First-principles data

When TiNb4C4 (titanium niobium carbide) [I4/m] is calculated with r²SCAN, the modulus of hydrostatic compression is 230 GPa.
We ran r²SCAN on TaCoPd intermetallic [C2/m] and found that its plasma energy is 2.31 eV, its square root of the mean-square Fermi velocity is 3.14 ×10⁵ m/s, its λ × ρ_0 is 32.0 ×10⁻¹⁶ Ω m², its smallest principal plasma frequency is 2.19 eV, its Drude plasma energy (maximum over directions) is 2.42 eV and its figure of merit ρλ along the optimal transport axis is 30.8 ×10⁻¹⁶ Ω m².
We ran r²SCAN+U+rVV10 on CsPbFe2Cl8 (cesium lead iron chloride) [P-1] and found that its 6s-projected local density of states at the Fermi level per eV per lead atom is 0.025, its 6p-projected local density of states at the Fermi level per eV per lead atom is 0.070, its 3d-projected local density of states at the Fermi level per eV per iron atom is 3.02 and its 3p-projected local density of states at the Fermi level per eV per chlorine atom is 0.17.
When Mn3Sn2 intermetallic [Pnma] is calculated with r²SCAN, the mean atomic volume is 18.5 Å³/atom.
We ran r²SCAN on BaBiO2F [P2_1/m] and found that its G is 15.6 GPa, its elastic modulus (E) is 40.6 GPa, its Poisson ratio is 0.30, its theoretical density is 6.05 g/cm³, its modulus of hydrostatic compression is 29.4 GPa and its elastic anisotropy index Aᵁ is 1.9.
We ran r²SCAN + SOC on free carriers (electrons) in Sc3IrC4 (scandium iridium carbide) [Immm] (remark: The undoped crystal's own electrons and holes change the coefficient by 10 μV/K or more up to 10²¹ per cm³ at 300 K, up to 10²¹ at 600 K and up to 10²¹ at 900 K, and the second set's often at heavier doping and lower temperature too. Those values, of which some even have their sign reversed, hang on the overlap, and on giving electrons and holes the same relaxation time. r2SCAN can close a real gap) and found that its Seebeck coefficient α for a doping density of 1e+18/cm³ at 300 K is 8 μV K⁻¹, its Seebeck coefficient α for a doping density of 1e+19/cm³ at 300 K is 8 μV K⁻¹, its Seebeck coefficient α for a doping density of 1e+20/cm³ at 300 K is 8 μV K⁻¹ and its Seebeck coefficient α for a doping density of 1e+21/cm³ at 300 K is 9 μV K⁻¹.
We ran r²SCAN on NiCuAs2 (nickel copper arsenide) [P-3m1] and found that its mean atomic volume is 15.0 Å³/atom.
When Y8Pt3Te4S [R-3m] is calculated with r²SCAN+rVV10, the formation energy is -1.54 eV/atom.